compound, symmetry, theory, result
zirconium hafnium oxide (ZrHf3O8), No. 10, SevenNet-0 (machine-learned potential), volume of the unit cell 154.5 Å³; number of formula units Z 1
HfNbC2, R-3m, PBEsol, "volume of the unit cell (hexagonal axes, 12 atoms) 138.6 Å³"
LiAgB2H8, No. 156, PET-MAD-S 1.6 (machine-learned potential), volume of the unit cell 119.6 Å³; number of atoms in the cell 12
magnesium nickel bromide (Mg2NiBr6), No. 12, r2SCAN+D3(BJ), volume of the unit cell (18 atoms) 459.3 Å³; volume per atom 25.52 Å³